Simulation summary

Formula; Symmetry; System; Method; Remark; Substitution energy [eV]
RuAl2; Fddd; Ga substituting for Al, 1 in 32; r2SCAN+SOC; doubtful: it includes the strain energy of another functional's geometry; 0.46
NiAs-type aluminum phosphide; No. 194; Cr_Al defect, 1 in 18; MS1; doubtful: it includes the strain energy of another functional's geometry; -0.08